DFT results

[r2SCAN] CsNa2LiF4 (Cmcm): E_above_hull = 46 meV atom⁻¹, crystal binding energy relative to isolated atoms = 3.93 eV/atom, theoretical density = 3.66 g/cm³
[r2SCAN+rVV10] tetragonal Bi3O2Se3 (I4/mmm, No. 139): E_above_hull = 39 meV atom⁻¹, crystal binding energy relative to isolated atoms = 3.48 eV/atom, theoretical density = 8.24 g/cm³, formation energy with SOC = -0.659 eV/atom
[r2SCAN] monoclinic Mg3Hf2TiN6 (C2/m, No. 12): E_above_hull = 25 meV atom⁻¹, crystal binding energy relative to isolated atoms = 5.89 eV/atom, theoretical density = 7.23 g/cm³, formation energy with SOC = -1.616 eV/atom
[r2SCAN+U] LiCr(PO4)(OH) (P-1): E_above_hull = 0.0 meV atom⁻¹, theoretical density = 3.33 g/cm³
[r2SCAN+U] rhombohedral RbRa2Ni2F9 (R3m, No. 160): E_above_hull = 0.0 meV atom⁻¹, theoretical density = 6.47 g/cm³, formation energy with SOC = -3.209 eV/atom
[r2SCAN+U] monoclinic Ba2Co2ClF7 (P2_1/m, No. 11): E_above_hull = 0.0 meV atom⁻¹, theoretical density = 4.89 g/cm³
[r2SCAN+rVV10] rhombohedral FrTlBr2 (R-3m, No. 166): E_above_hull = 56 meV atom⁻¹, theoretical density = 5.76 g/cm³, formation energy with SOC = -1.374 eV/atom
[r2SCAN+rVV10] monoclinic Rb3LiCu2Cl8 (C2/m, No. 12): E_above_hull = 72 meV atom⁻¹, crystal binding energy relative to isolated atoms = 3.23 eV/atom, theoretical density = 3.01 g/cm³
[r2SCAN+rVV10] monoclinic Ba6Sb2AsN (P2_1/c, No. 14): E_above_hull = 82 meV atom⁻¹, crystal binding energy relative to isolated atoms = 3.83 eV/atom, theoretical density = 5.02 g/cm³, formation energy with SOC = -1.150 eV/atom
[r2SCAN+rVV10] trigonal NaCuMnTe2 (P3m1, No. 156): E_above_hull = 11 meV atom⁻¹, crystal binding energy relative to isolated atoms = 3.33 eV/atom, theoretical density = 5.30 g/cm³, formation energy with SOC = -0.579 eV/atom
[r2SCAN+U+rVV10] NH4FePO4·H2O (Pc): E_above_hull = 0.0 meV atom⁻¹, theoretical density = 2.63 g/cm³ [measured: NH4FePO4(H2O) (orthorhombic, Pmn21): density = 2.57 g/cm³]
[r2SCAN] monoclinic Li4AlOsO6 (C2, No. 5): E_above_hull = 1 meV atom⁻¹, crystal binding energy relative to isolated atoms = 5.12 eV/atom, theoretical density = 5.47 g/cm³, formation energy with SOC = -2.194 eV/atom